ZrSnO4 (space group I41/a)
functional: DFT-HSE06
unit cell volume: 272.6 Å³
number of atoms in the cell: 24
volume per atom: 11.36 Å³

Ga2Se2S (space group I41md, #109)
functional: DFT-HSE06
unit cell volume: 557.7 Å³
number of formula units Z: 4
volume per atom: 27.88 Å³

TlCuZrTe3 (space group Cmcm, #63)
functional: DFT-r2SCAN
unit cell volume: 692.4 Å³
number of atoms in the cell: 24

Ir4HgIn3 (space group P4/mmm, #123)
functional: MACE-MPA-0 (machine-learned potential)
remark: doubtful: it relaxed to a cell whose proportions differ from the given one's by over 8%
unit cell volume (8 atoms): 137.6 Å³

antifluorite Ca2Ge
functional: DFT-r2SCAN
unit cell volume (12 atoms): 368.9 Å³

Fe3RhO6 (space group R3, #146)
functional: DFT-r2SCAN
unit cell volume (hexagonal axes, 30 atoms): 305.4 Å³

HfMoC (space group P3m1, #156)
functional: PET-OMat-S (machine-learned potential)
unit cell volume: 42.55 Å³
number of formula units Z: 1

CoPt (space group R-3m, #166)
functional: MEAM (force field)
unit cell volume (hexagonal axes, Z = 3): 81.72 Å³

SrRuGa4 (space group Pmma, #51)
functional: DFT-r2SCAN
unit cell volume (Z = 2): 235.8 Å³

AgSn2Se3 (space group Immm, #71)
functional: r2SCAN+rVV10
unit cell volume (12 atoms): 288.1 Å³

LiAuTe2 (space group P3m1, #156)
functional: DFT (LDA)
unit cell volume (Z = 1): 106.8 Å³
volume per atom: 26.70 Å³

VTcBr6 (space group P-31m, #162)
functional: r2SCAN+U+rVV10
unit cell volume (8 atoms): 234.1 Å³